DFT results

[r²SCAN with HSE06 band edges] amorphous HfO2 with a largely disordered CdTl overlayer, with 7 interfacial O atoms per nm² (remark: a learned potential made the glass; doubtful): hole barrier = 2.898 eV
[DFT-PBEsol] Cs2Ba2AsSb (space group P4mm), P = 0.5 GPa: lowest optical phonon at the zone centre (negative if imaginary) = 22.22 cm⁻¹